Computed values

C4H18B10N2 [C2/c] was studied in r2SCAN+rVV10, where its shear modulus equals 7.9 GPa, its Young's modulus equals 19.9 GPa, its Poisson ratio equals 0.26, its density equals 1.16 g/cm³, its hydrostatic bulk modulus equals 13.0 GPa and its universal anisotropy index equals 0.67.
Within r²SCAN, Zr4InPN2 [P-6m2] is found to have a shear modulus of 99.5 GPa, a Young's modulus of 247 GPa, a Poisson ratio of 0.24, a density of 6.83 g/cm³, a hydrostatic bulk modulus of 159 GPa and a universal anisotropy index of 0.05.
Within r²SCAN, Sr3BiCuTi3O12 [R3c] is found to have a shear modulus of 81 GPa and a Young's modulus of 204 GPa.
neodymium rhodium phosphide (NdRh2P2) [P4/nmm] was studied in r²SCAN, where its shear modulus equals 73.5 GPa, its Young's modulus equals 193 GPa, its Poisson ratio equals 0.31, its density equals 8.30 g/cm³, its hydrostatic bulk modulus equals 169 GPa and its universal anisotropy index equals 0.09.